compound, space group, method, result
La3SiN, "Pnma, No. 62", r2SCAN+rVV10, mean Bader charge (La) 1.28 e; mean Bader charge (Si) -2.01 e; mean Bader charge (N) -1.83 e
CaCu2GaF8, "C2/m, No. 12", r2SCAN+U, mean Bader charge (Ca) 1.70 e; mean Bader charge (Cu) 1.16 e; mean Bader charge (Ga) 2.20 e; mean Bader charge (F) -0.78 e
C19H20INO3, "P1, No. 1", r2SCAN+rVV10, mean Bader charge (C) 0.13 e; mean Bader charge (H) 0.15 e; mean Bader charge (O) -1.20 e; mean Bader charge (N) -1.29 e; mean Bader charge (I) -0.72 e
RbInP2O7, "P21/c, No. 14", r2SCAN meta-GGA, mean Bader charge (Rb) 0.90 e; mean Bader charge (In) 2.16 e; mean Bader charge (P) 3.88 e; mean Bader charge (O) -1.55 e
GaPaV2O8, Cmmm, r2SCAN meta-GGA, mean Bader charge (Ga) 2.04 e; mean Bader charge (Pa) 3.02 e; mean Bader charge (V) 2.20 e; mean Bader charge (O) -1.18 e
Mg3Pd2Au2, "C2/m, No. 12", r2SCAN meta-GGA, mean Bader charge (Mg) 1.59 e; mean Bader charge (Pd) -1.03 e; mean Bader charge (Au) -1.36 e
TiV, Pm, r2SCAN meta-GGA, mean Bader charge (Ti) 0.49 e; mean Bader charge (V) -0.49 e
VAuGa, "C2/m, No. 12", r2SCAN meta-GGA, mean Bader charge (V) 0.82 e; mean Bader charge (Au) -1.01 e; mean Bader charge (Ga) 0.19 e